Computed values

C6H10CoO6 [C2/c, no. 15]
functional: r²SCAN+U+rVV10
energy above hull: 171 meV/atom
density: 1.98 g/cm³